First-principles data

Compound, Space group, Method, Result
LuCuS2, No. 156, r2SCAN, abs(CQ) for Cu 8.54 MHz; highest NQR transition frequency for Cu 4.27 MHz
AgMg(SeO3)2, No. 12, r2SCAN, energy above the hull (EAH) 83 meV/atom; cohesive energy 3.79 eV atom⁻¹; ρ 4.38 g/cm3